Calculated properties

According to DFT-r2SCAN, LiSr3NbO6 (space group R-3c) has a 298 K rms displacement ⟨u_c²⟩^(1/2) of lithium atoms of 0.151 Å, an rms displacement of Li perpendicular to c at 298 K of 0.266 Å, a 298 K rms displacement ⟨u_c²⟩^(1/2) of strontium atoms of 0.080 Å, an rms displacement of Sr perpendicular to c at 298 K of 0.082 Å, a 298 K rms displacement ⟨u_c²⟩^(1/2) of niobium atoms of 0.074 Å and an rms displacement of Nb perpendicular to c at 298 K of 0.068 Å. According to DFT-r2SCAN, Ca3GeO (space group Pnma) has an O rms displacement from equilibrium along a, ⟨u_a²⟩^(1/2), at 298 K of 0.080 Å, an O rms displacement from equilibrium along b, ⟨u_b²⟩^(1/2), at 298 K of 0.081 Å and a 298 K rms displacement ⟨u_c²⟩^(1/2) of oxygen atoms of 0.081 Å. At the DFT-r2SCAN level, wurtzite-derived Zn3MoN4 shows a N rms displacement from equilibrium along a, ⟨u_a²⟩^(1/2), at 298 K of 0.074 Å, a N rms displacement from equilibrium along b, ⟨u_b²⟩^(1/2), at 298 K of 0.074 Å and a 298 K rms displacement ⟨u_c²⟩^(1/2) of nitrogen atoms of 0.075 Å. According to DFT-r2SCAN, LiGaGeO4 (space group R-3) has a 298 K rms displacement ⟨u_c²⟩^(1/2) of lithium atoms of 0.100 Å, an rms displacement of Li perpendicular to c at 298 K of 0.111 Å, a 298 K rms displacement ⟨u_c²⟩^(1/2) of gallium atoms of 0.074 Å, an rms displacement of Ga perpendicular to c at 298 K of 0.083 Å, a 298 K rms displacement ⟨u_c²⟩^(1/2) of germanium atoms of 0.070 Å and an rms displacement of Ge perpendicular to c at 298 K of 0.077 Å. According to DFT-r2SCAN, YBi(PO4)2 (space group I-4m2) has a 298 K rms displacement ⟨u_c²⟩^(1/2) of yttrium atoms of 0.058 Å, an rms displacement of Y perpendicular to c at 298 K of 0.075 Å, a 298 K rms displacement ⟨u_c²⟩^(1/2) of bismuth atoms of 0.061 Å, an rms displacement of Bi perpendicular to c at 298 K of 0.077 Å, a 298 K rms displacement ⟨u_c²⟩^(1/2) of phosphorus atoms of 0.052 Å and an rms displacement of P perpendicular to c at 298 K of 0.071 Å. At the DFT-r2SCAN level, MgTiF6 (space group R-3) shows a 298 K rms displacement ⟨u_c²⟩^(1/2) of magnesium atoms of 0.084 Å, an rms displacement of Mg perpendicular to c at 298 K of 0.086 Å, a 298 K rms displacement ⟨u_c²⟩^(1/2) of titanium atoms of 0.076 Å, an rms displacement of Ti perpendicular to c at 298 K of 0.078 Å, a 298 K rms displacement ⟨u_c²⟩^(1/2) of fluorine atoms of 0.121 Å and an rms displacement of F perpendicular to c at 298 K of 0.118 Å. At the r2SCAN+U level, CaNi(AsO4)(OH) (space group P212121) shows a H rms displacement from equilibrium along a, ⟨u_a²⟩^(1/2), at 298 K of 0.151 Å, a H rms displacement from equilibrium along b, ⟨u_b²⟩^(1/2), at 298 K of 0.114 Å, a 298 K rms displacement ⟨u_c²⟩^(1/2) of hydrogen atoms of 0.148 Å, an As rms displacement from equilibrium along a, ⟨u_a²⟩^(1/2), at 298 K of 0.065 Å, an As rms displacement from equilibrium along b, ⟨u_b²⟩^(1/2), at 298 K of 0.068 Å and a 298 K rms displacement ⟨u_c²⟩^(1/2) of arsenic atoms of 0.065 Å. At the DFT-r2SCAN level, 10H-SiC (space group P3m1) shows a 298 K rms displacement ⟨u_c²⟩^(1/2) of silicon atoms of 0.050 Å, an rms displacement of Si perpendicular to c at 298 K of 0.049 Å, a 298 K rms displacement ⟨u_c²⟩^(1/2) of carbon atoms of 0.055 Å and an rms displacement of C perpendicular to c at 298 K of 0.054 Å. At the DFT-r2SCAN level, HfMoSi (space group Pnma) shows a Si rms displacement from equilibrium along a, ⟨u_a²⟩^(1/2), at 298 K of 0.062 Å, a Si rms displacement from equilibrium along b, ⟨u_b²⟩^(1/2), at 298 K of 0.061 Å and a 298 K rms displacement ⟨u_c²⟩^(1/2) of silicon atoms of 0.061 Å. According to r2SCAN+rVV10, Ag2SnTe2S (space group Cmc21) has an Ag rms displacement from equilibrium along a, ⟨u_a²⟩^(1/2), at 298 K of 0.216 Å, an Ag rms displacement from equilibrium along b, ⟨u_b²⟩^(1/2), at 298 K of 0.205 Å, a 298 K rms displacement ⟨u_c²⟩^(1/2) of silver atoms of 0.198 Å, a Sn rms displacement from equilibrium along a, ⟨u_a²⟩^(1/2), at 298 K of 0.130 Å, a Sn rms displacement from equilibrium along b, ⟨u_b²⟩^(1/2), at 298 K of 0.131 Å and a 298 K rms displacement ⟨u_c²⟩^(1/2) of tin atoms of 0.125 Å. According to r2SCAN+U, Sr6MnIn(BO3)6 (space group P-1) has an O rms displacement from equilibrium along a, ⟨u_a²⟩^(1/2), at 298 K of 0.091 Å, an O rms displacement from equilibrium along b, ⟨u_b²⟩^(1/2), at 298 K of 0.090 Å and a 298 K rms displacement ⟨u_c²⟩^(1/2) of oxygen atoms of 0.093 Å. At the r2SCAN+rVV10 level, Ag2ZnSiTe4 (space group I-4) shows a 298 K rms displacement ⟨u_c²⟩^(1/2) of silver atoms of 0.174 Å, an rms displacement of Ag perpendicular to c at 298 K of 0.175 Å, a 298 K rms displacement ⟨u_c²⟩^(1/2) of zinc atoms of 0.139 Å, an rms displacement of Zn perpendicular to c at 298 K of 0.142 Å, a 298 K rms displacement ⟨u_c²⟩^(1/2) of silicon atoms of 0.109 Å and an rms displacement of Si perpendicular to c at 298 K of 0.111 Å.